{"compound": "Rb2Ti6O13", "space_group": "C2/m, No. 12", "method": "DFT-r2SCAN", "energy gain on self-trapping of an excess electron [eV]": 0.33, "self-trapped electron level depth [eV]": 0.79, "depth of the small electron polaron state localised on titanium [eV]": 0.79}
{"compound": "TiO(OH)2", "space_group": "P2_1/c, No. 14", "method": "r²SCAN+rVV10", "energy gain on self-trapping of an excess electron [eV]": 0.60, "self-trapped electron level depth [eV]": 1.51, "depth of the small electron polaron state localised on titanium [eV]": 1.51}